Calculations on GaLiPdBa (R3m) with DFT (PBEsol) yield a unit-cell volume (hexagonal axes, Z = 3) of 284.3 Å³.
Calculations on orthorhombic perovskite calcium manganese oxide with DFT (PBEsol) (remark: not the ground state) yield a unit cell volume (20 atoms) of 203.9 Å³ and a volume per atom of 10.19 Å³.